Computed values

monoclinic C$_{3}$N$_{3}$OTl (C2/c, no. 15) / r²SCAN shifted to the HSE06 gap / long-wavelength refractive index: 1.93 / electronic dielectric constant: 3.73 / refractive index at 589 nm: 2.02 / optical anisotropy Δn in the long-wavelength limit: 0.126 / Δn at 589 nm: 0.167 / Abbe's number: 13
tetragonal AuRu$_{2}$Zn$_{9}$ (P4/mmm, no. 123) / r2SCAN meta-GGA / shortest Ru–Zn distance: 2.60 Å / Zn–Zn nearest-neighbor distance: 2.62 Å / shortest Au–Zn distance: 2.68 Å
monoclinic NbSe$_{4}$Te (C2/c, no. 15) / r²SCAN+rVV10 / Fermi-level density of states g(E$_{F}$) in the presence of SOC: 0.37 per eV per atom
Hf2S3Se (Pm) / r²SCAN+rVV10 / formation energy: -1.80 eV/atom
hexagonal BaInZn (P-6m2, no. 187) / r2SCAN meta-GGA / D(E$_{F}$): 0.48 per eV per atom
tetragonal BaCoSn (P4/nmm, no. 129) / r²SCAN+rVV10 / formation energy: -0.28 eV/atom
Ti2TaMo2 (R-3m) / r2SCAN meta-GGA / bulk modulus B$_{0}$: 184 GPa
cubic BMn$_{2}$Pd$_{6}$ (Fm-3m, no. 225) / r2SCAN meta-GGA / volume: 14.3 Å³/atom
rhombohedral AsF$_{6}$Mo (R-3, no. 148) / r2SCAN meta-GGA / net spin moment: 0.38 μ_B/atom
monoclinic Bi$_{3}$O$_{9}$SbTi (P2$_{1}$, no. 4) / r2SCAN meta-GGA / volume: 13.3 Å³/atom
tetragonal manganese monoselenide (MnSe) (P4/nmm, no. 129) / r²SCAN+rVV10 / rigidity modulus: 15.2 GPa / tensile modulus: 37.6 GPa / Poisson's ratio ν: 0.24 / mass per unit volume: 4.80 g cm⁻³ / incompressibility K: 19.6 GPa / universal anisotropy index (5G_V/G$_{R}$ + K$_{V}$/K$_{R}$ − 6): 2.5 [measured: MnSe (cubic, Fm-3m): density 5.45 g/cm³ (298 K)]
orthorhombic BaCaSn (Pnma, no. 62) / r2SCAN meta-GGA / hole effective mass along a: 0.61 m₀ / m$_{h}$* (∥ b): 0.65 m₀ / m*$_{h}$,∥c: 4.2 m₀
zinc-blende cadmium(II) selenide (F-43m, no. 216), +1.5% uniaxial deformation along [110] / PBE0 / calculated E$_{g}$^dir: 2.090 eV / energy relative to the unstrained structure: 0.940 meV per atom / axial stress under uniaxial loading (tensile positive): 0.695 GPa [measured: unstrained CdSe (sphalerite, F-43m): band gap 1.7 eV (300 K, direct)]
tetragonal CoGe$_{2}$RuY (I-4m2, no. 119) / WC / electronic DOS in a window of about ±0.2 eV centered on the Fermi energy: 0.435 states/eV per atom
Fe2Te (P-3m1) / r²SCAN+rVV10 / logarithmic volume derivative of the magnetic moment: 0.22 / incompressibility K: 37.0 GPa
ZrCuZn (P-6m2) / r2SCAN meta-GGA / average Bader charge of Zr: 1.27 e / average Bader charge of Cu: -0.73 e / average Bader charge of Zn: -0.54 e